DFT results

* ReB4 (rhenium tetraboride) in P63/mmc, #194: MS2 unit-cell volume 79.20 Å³, number of formula units Z 2, volume per atom 7.920 Å³
* BaHfSb2O8 in C2/m, #12: PBEsol unit-cell volume 406.6 Å³, number of atoms in the cell 24
* TlSeS2 in P1, #1: vdW-DF3-opt2 unit-cell volume 223.0 Å³, number of atoms in the cell 8
* Li2BaMg(PO4)2 in P-3: HSE06 unit-cell volume 156.1 Å³, number of formula units Z 1
* Li8SnSi in C2/m, #12: r2SCAN unit-cell volume 667.2 Å³, number of atoms in the cell 40, volume per atom 16.68 Å³
* ScInGaAlAs4 in Pm, #6: SevenNet-l3i5 (machine-learned potential) unit-cell volume 211.9 Å³, number of atoms in the cell 8
* Ca4Au4Sb3As in Imm2, #44: HSE06 unit-cell volume 598.3 Å³, number of atoms in the cell 24
* Cs2CaH4 in I4/mmm, #139: HSE06 unit-cell volume 329.8 Å³, number of atoms in the cell 14
* InAlN2 in P4/mmm, #123: MACE-MPA-0 (machine-learned potential) unit-cell volume 43.82 Å³, number of formula units Z 1
* Zr2N2S in P-3m1: PBEsol (remark: doubtful: two programs disagree under PBEsol) unit-cell volume (Z = 1) 71.29 Å³
* CsPH in C2/m, #12: PBEsol unit-cell volume (Z = 4) 307.8 Å³
* Ag4AuCuSn6 in R-3, #148: PET-OMAD-S (machine-learned potential) unit-cell volume (hexagonal axes, Z = 3) 783.1 Å³
* FeSi-type OsSi in P213: RPBE unit-cell volume (8 atoms) 111.2 Å³
* NbSi2C3 in Imm2, #44: r2SCAN unit-cell volume 138.7 Å³, number of atoms in the cell 12
* MnP-type PtGe in Pnma: optB88-vdW unit-cell volume 135.9 Å³, number of formula units Z 4, volume per atom 16.99 Å³
* Mg2V2O7 (magnesium pyrovanadate) in C2/m, #12: r2SCAN+D3(BJ) unit-cell volume 262.1 Å³, number of formula units Z 2
* Al4PAs2Sb in Cm, #8: r2SCAN unit-cell volume 380.4 Å³, number of formula units Z 2
* Mo2Si in P-3m1, #164: PBEsol unit-cell volume 43.15 Å³, number of formula units Z 1
* ideal beta-cristobalite gallium phosphate: r2SCAN unit-cell volume (Z = 4) 447.8 Å³
* CaMgGa2 in P4/mmm: r2SCAN unit-cell volume 84.12 Å³, number of formula units Z 1, volume per atom 21.03 Å³
* Ba4GeP in P4/mmm, #123: HSEsol unit-cell volume 233.3 Å³, number of atoms in the cell 6
* Ti4Te5 in P1, #1: r2SCAN+rVV10 unit-cell volume (Z = 1) 220.8 Å³
* U2GeN2 in I4/mmm, #139: r2SCAN unit-cell volume 174.5 Å³, number of atoms in the cell 10
* Zn2GaMg in C2/m, #12: HSE06 unit-cell volume (8 atoms) 137.8 Å³
* Zn2CdHg4STe6 in Cm, #8: Stillinger-Weber (force field) unit-cell volume (28 atoms) 857.8 Å³, volume per atom 30.64 Å³
* CuBiS2 in R-3m, #166: SevenNet-0 (machine-learned potential) unit-cell volume (hexagonal axes, 12 atoms) 239.9 Å³
* CoPdPt2Ge2Si2 in I4mm, #107: revPBE unit-cell volume 240.3 Å³, number of atoms in the cell 16, volume per atom 15.02 Å³
* InAs (indium arsenide) in P63/mmc, #194: BLYP unit-cell volume 105.8 Å³, number of formula units Z 2
* ZrO2 in C2/m: PBEsol unit-cell volume (24 atoms) 353.2 Å³, volume per atom 14.72 Å³
* Sr2AuP in R-3m, #166: M06-SX unit-cell volume (hexagonal axes) 385.4 Å³, number of atoms in the cell 12
* elpasolite Rb2KScF6 in Fm-3m, #225: PBEsol unit-cell volume (40 atoms) 729.2 Å³
* BaSrSb2O7 in Amm2, #38: MACE-MPA-0 (machine-learned potential) unit-cell volume 673.3 Å³, number of formula units Z 4